Computed values

Calculations on CsMn2GeI8 (C2/m) with r2SCAN+U+rVV10 yield a plasma frequency of 0.26 eV, a rms Fermi velocity of 1.10 ×10⁵ m/s, a resistivity times mean free path of 837 ×10⁻¹⁶ Ω m², a lowest plasma frequency of 0.16 eV, a highest plasma frequency of 0.33 eV and a resistivity times mean free path along best axis of 592 ×10⁻¹⁶ Ω m².